Au5Pd5Sc2 in C2/m, #12, v_{Pd}^{0} (next to 5 Au, 4 Pd and 3 Sc), supercell of 36 atoms | r2SCAN meta-GGA | average outward breathing displacement of the defect's nearest neighbours: -0.035 Å | largest displacement of a host atom: 0.105 Å
Aurivillius-phase W2Bi2O9 in Pbcn, #60, C_{O}, defect on 8d at 0.25, 0.01, 0.41, under the growth conditions where it forms most easily | r²SCAN with HSE06 band edges (remark: further charges may be stable) | ΔE_f(q = +4) with the Fermi energy at the VBM: -5.97 eV | ΔE_f(q = -1) with the Fermi energy at the VBM: 7.34 eV | ΔE_f(q = -2) with the Fermi energy at the VBM: 9.33 eV